Computed values

According to r2SCAN, Pt$_{4}$Ag [R-3m] has a unscreened plasma energy of free electrons of 6.82 eV, a least unscreened plasma energy over polarisations of 4.88 eV, a plasmonic quality −ε1/ε2 at 633 nm of 0.94, a sunlight absorbed by an opaque piece of 23 %, a daylight through a 10 nm film of 21 % and a width of hyperbolic range of 0.00 eV.
At the PET-OMat-S (machine-learned potential) level, Ag2PdAuSn2 [P4/nmm] shows an energy of formation of -0.18 eV per atom.
At the r2SCAN level, Zr$_{2}$RhIr [Cmcm] shows an elastic constant (C11) of 250 GPa, an elastic constant (C12) of 132 GPa, an elastic constant (C13) of 169 GPa, an elastic constant (C22) of 257 GPa, an elastic constant (C23) of 153 GPa and an elastic constant (C33) of 254 GPa.
According to HSE06, Y on Ba's site in witherite (BaCO3) [Pnma] has a transition level above valence band (+1/-1) of 4.78 eV and a transition level below conduction band (+1/-1) of 1.49 eV.
According to r2SCAN, CrMoSi4C6 [P3m1] has a lowest optical phonon at the zone centre (negative if imaginary) of 86.19 cm⁻¹.
At the r2SCAN+rVV10 level, Pmmn Cu3Sn(100) on P63/mmc WSe2(0001) shows a shortest distance across of 2.72 Å and an interface dipole of 0.49 eV.
At the r2SCAN level, NaHg$_{2}$O$_{2}$I [P6$_{2}$22] shows an electron Frohlich coupling of 1.93, an electron polaron binding of 41 meV, an electron polaron mass of 0.64 m_e and a mean longitudinal polar phonon of 21 meV.
At the HSE06 level, Li$_{10}$Zn$_{4}$O$_{9}$ [P4$_{2}$/nmc] shows a calculated least direct gap of 4.14 eV.
According to r2SCAN+rVV10, the (010) face of K$_{2}$NaInSb$_{2}$ [Cmce] (top layer K, then Sb) has a tensile surface stress averaged over directions of 0.3 N/m.
At the MS1 level, SrTi$_{2}$Pt$_{2}$ [I4/mmm] (remark: doubtful: it includes the strain energy of another functional's geometry) shows an energy of formation of -0.79 eV per atom.
According to HSE06, Nb$_{2}$V$_{3}$Al [R-3m] (+2.4% isotropic strain within the (11-20) plane) has a lowest optical phonon at the zone centre (negative if imaginary) of 131.5 cm⁻¹.
According to HSE12, a substitutional Al impurity at the In site (Al$_{In}$) (site 1 of 2) in a sheet of In$_{2}$Te$_{3}$ (1-in-14 replacement) has an electron affinity of 3.53 eV.